[r²SCAN+rVV10] La7SnCl12 [No. 148]: average atomic basin volume of lanthanum from Bader analysis = 23.1 Å3, average atomic basin volume of tin from Bader analysis = 41.3 Å3, average atomic basin volume of chlorine from Bader analysis = 31.5 Å3
[SevenNet-l3i5 (machine-learned potential)] Y2Pt2In [No. 127]: elastic stiffness constant C44 = 33.55 GPa, Poisson's ratio from the Hill-averaged bulk and shear moduli = 0.372, longitudinal wave velocity of the polycrystalline aggregate = 3.599 km/s, aggregate shear-wave velocity VS = 1.627 km/s, Debye temperature from elastic wave velocities = 193.4 K
[r²SCAN+U] SrEu(OH)2I2 [No. 8]: average spin moment per Eu atom including induced moments = 6.98 Bohr magnetons
[r²SCAN+rVV10] monoclinic niobium ditelluride [No. 12], (20-1)-oriented surface: surface energy γ = 0.2 J m⁻²